Computed values

Compound & Symmetry & System & Functional & Remark & Result & observed \\
\hline
NH$_{4}$PbCl$_{3}$ & Pnma, #62 & - & r2SCAN+rVV10 & - & ΔH$_{f}$ -0.94 eV atom⁻¹ & - \\
beta1-trinickel silicide & - & - & r2SCAN & - & a-axis lattice constant 3.465 angstrom; crystal density 8.153 g/cm3; mean nearest-neighbor separation 2.450 angstrom; d$_{min}$(Ni–first shell) 2.450 angstrom; largest Ni–ligand distance in the first coordination shell 2.450 angstrom & a = 3.5 Å (L1_2), density = 7.905 g/cm³ (Cu3Au type) \\
BaIn2As2 & R-3m & - & r2SCAN+rVV10 & - & volume per atom 29.9 Å³ per atom & - \\
Fe$_{3}$GeO$_{4}$ & I$\bar{4}$2m, #121 & at 6 GPa & PBEsol & not the ground state & volume per atom 12.0 Å³ per atom & - \\
calcium fluoride & Fm$\bar{3}$m, #225 & $\mathrm{O_{F}}$–$\mathrm{Y_{Ca}}$ center & HSE06 & the host may rearrange around O_F–Y_Ca(+2); shallow levels aren't counted & maximum stable charge 2 e & - \\
Ta$_{3}$MoAsP$_{3}$ & Amm2, #38 & $\mathrm{As_{i}}^{×}$, 24-atom cell, from the pure elements & r2SCAN & - & formation energy E$_{f}$ 6.94 eV & - \\
YSc$_{2}$Zn$_{2}$ & Cmcm, #63 & - & r2SCAN & - & bare Drude plasma energy 2.92 eV; lowest of the three principal unscreened plasma energies 2.18 eV; energy of the lowest-lying plasmon 13.03 eV; solar absorptance of an opaque sample 46 %; luminous transmittance T$_{lum}$ for a 10 nm thin film 28 %; hyperbolic bandwidth 0.00 eV & - \\
MgNi5Ga4 & P4/mmm & - & r2SCAN & - & volume per atom 12.3 Å³ per atom & - \\
3R-MoS2 & R3m & at 300 K & r2SCAN+rVV10 & - & phonon frequency below which 50% of the heat is carried 107 1/cm; phonon frequency below which 90% of the heat is carried 167 1/cm & - \\
Ge$_{3}$S$_{4}$Se$_{2}$ & C2/m, #12 & - & rVV10 & - & density of states within about 0.2 eV of the Fermi energy 0.131 states/eV per atom; polycrystalline shear modulus in the Voigt-Reuss-Hill approximation 18.66 GPa; Hill Young's modulus E$_{H}$ 48.23 GPa; Poisson's ratio (Hill) 0.292 & - \\
TlDyP2Se6 & P21 & - & r2SCAN & - & Fröhlich α for holes 1.7; dimensionless Fröhlich coupling strength for conduction electrons 2.0 & - \\
calcium hexafluorotitanate & Fm$\bar{3}$m, #225 & mobile holes (h⁺) & HSE06+SOC & The holes are so heavy that they may hop rather than move in bands, which the calculation assumes & S at carrier concentration 1e+18 cm⁻³ and T = 900 K 904 μV/K; S at carrier concentration 1e+19 cm⁻³ and T = 900 K 706 μV/K; S at carrier concentration 1e+20 cm⁻³ and T = 900 K 508 μV/K; S at carrier concentration 1e+21 cm⁻³ and T = 900 K 308 μV/K & - \\